{"compound": "TiReTc", "space_group": "P4/mmm", "method": "r2SCAN", "volume of the unit cell (6 atoms) [Å³]": 88.38, "volume per atom [Å³]": 14.73}